According to r²SCAN, tetragonal K-Pt-In compound K₂Pt₂In (P4/mbm) has a conventional cell volume (10 atoms) of 255.7 Å³.
According to r²SCAN, hexagonal Th-Fe-Co compound ThFe₄Co (P6̄m2) has a conventional cell volume (6 atoms) of 90.96 Å³.
At the r2SCAN+rVV10 level, monoclinic PtCo₇Ge₇Si (Cm) shows a conventional cell volume of 415.9 Å³ and a number of atoms in the cell of 32.
At the PET-OMat-S (machine-learned potential) level, PtSbSe (P3m1) shows a conventional cell volume (Z = 1) of 66.96 Å³.
At the HSE level, monoclinic Cs₄Cu₄Te₃Se (Cm) shows a conventional cell volume of 1017 Å³ and a number of formula units Z of 2.
According to GGA-PBEsol, rhombohedral In₃Ga₄SbAs₆ (R3m) has a conventional cell volume (hexagonal axes, 42 atoms) of 1088 Å³.
At the r²SCAN level, rock salt YBi (Fm3̄m) shows a conventional cell volume of 252.7 Å³ and a number of formula units Z of 4.
At the vdW-DF-cx level, cubic cesium rubidium gallium fluoride Cs₂RbGaF₆ (Fm3̄m) shows a conventional cell volume (40 atoms) of 760.5 Å³ and a volume per atom of 19.01 Å³.
At the WC level, cubic Ba-Ag compound Ba₄Ag (Pm3̄m) shows a conventional cell volume of 272.9 Å³, a number of formula units Z of 1 and a volume per atom of 54.58 Å³.
At the r2SCANh level, monoclinic CdGa₁₅As₁₅Po (Cm) shows a conventional cell volume of 1498 Å³ and a number of formula units Z of 2.
At the r²SCAN level, monoclinic copper magnesium oxide CuMgO₂ (C2/m) shows a conventional cell volume (8 atoms) of 78.00 Å³ and a volume per atom of 9.750 Å³.
According to vdW-DF2, Pt3SSe5 (P31m) has a conventional cell volume (Z = 1) of 217.3 Å³ and a volume per atom of 24.15 Å³.
According to r2SCAN+D3(BJ), monoclinic In₃GaAs₃Bi (Cm) has a conventional cell volume (Z = 2) of 460.2 Å³ and a volume per atom of 28.77 Å³.
At the r2SCANh level, rhombohedral magnesium cadmium tungsten oxide MgCd₂WO₆ (R3) shows a conventional cell volume (hexagonal axes, 30 atoms) of 364.2 Å³ and a volume per atom of 12.14 Å³.
At the r2SCAN+rVV10 level, Ba2(CN2)BrCl (Cm) shows a conventional cell volume (14 atoms) of 355.3 Å³ and a volume per atom of 25.38 Å³.
At the PBE+U level, triclinic potassium manganese tungsten oxide KMnW₂O₈ (P1̄) shows a conventional cell volume (12 atoms) of 216.1 Å³.
At the r²SCAN level, orthorhombic Nb-Pd-Pt compound NbPdPt (Imm2) shows a conventional cell volume of 94.08 Å³ and a number of formula units Z of 2.
At the PET-OMat-S (machine-learned potential) level, monoclinic ordered CuAlS₀.₅Se₁.₅ (C2) shows a conventional cell volume of 339.5 Å³ and a number of atoms in the cell of 16.
According to rev-vdW-DF2, PbSiSb2 (R3m) has a conventional cell volume (hexagonal axes) of 421.4 Å³ and a number of formula units Z of 3.
At the r2SCAN+rVV10 level, orthorhombic copper aluminum telluride CuAlTe₂ (Pmc2₁) shows a conventional cell volume (8 atoms) of 216.2 Å³.
According to r2SCAN+rVV10, K4SiSeS3 (P-43n) has a conventional cell volume (Z = 8) of 2056 Å³.
According to r²SCAN, K2H2F3(HF2) (C2) has a conventional cell volume of 504.0 Å³, a number of atoms in the cell of 40 and a volume per atom of 12.60 Å³.
According to r2SCAN+rVV10, monoclinic Rb₃Ta₂AsS₁₁ (Cc) has a conventional cell volume of 1756 Å³, a number of atoms in the cell of 68 and a volume per atom of 25.83 Å³.
According to r²SCAN, orthorhombic Sr-Ni-In-Sn compound SrNiInSn₃ (Cmcm) has a conventional cell volume of 582.7 Å³ and a number of atoms in the cell of 24.